Computed values

With PBEsol, we obtain for Sn$_{2}$SO$_{3}$ [R$\bar{3}$m] a cell volume V (hexagonal axes) of 595.7 Å³, a number of formula units Z of 6 and a volume per atom of 16.55 Å³. With PET-OMAD-S (machine-learned potential), we obtain for Zn$_{4}$W$_{3}$Nb$_{3}$ [Amm2] a cell volume V (20 atoms) of 303.0 Å³.